Calculated properties

Compound	Symmetry	Method	Remark	Result
cubic HfPbO3	Pm-3m	DFT (r2SCAN)	-	magnetic moment per formula unit 0.00 μB
TaIrO5	Pnma	r²SCAN+rVV10	-	net magnetic moment 0.00 μB per formula unit
GeS2	P-3c1	vdW-DF-cx	-	total magnetic moment 0.00 μB per formula unit
Pb2Sr3Tl2F12	Cm	DFT (r2SCAN)	-	magnetic moment 0.00 μB per formula unit
Ag2Sr2F7	C2/m	DFT (r2SCAN)	-	total magnetic moment 0.00 μB per formula unit
ZnCaF4	I41/a	DFT (PBEsol)	-	net magnetic moment 0.00 μB/formula unit
K5Mn3F12	P4/m	r²SCAN+U	-	total magnetic moment per formula unit 4.0 μB
InFeMn6O2	Fm-3m	MS-B86bl	another spin order may be lower	total magnetic moment 22.50 μB/formula unit